DFT-PBEsol gives LiLa2NbO6 (space group P21/c) (+1.5% shear strain between [001] and [010]) a calculated lowest direct bandgap of 3.536 eV.
DD-r²SCANH predicts that orthorhombic Ba₂MgBi₂ (space group Cmc2₁) has a calculated lowest direct bandgap of 1.204 eV.